DFT results

TlTaXeCl6 (F-43m) was studied in r2SCAN+rVV10, where its cell volume V (Z = 4) equals 1071 Å³.

Within PBEsol, In3Al2GaN6 (P31m) is found to have a cell volume V (12 atoms) of 156.8 Å³ and a volume per atom of 13.06 Å³.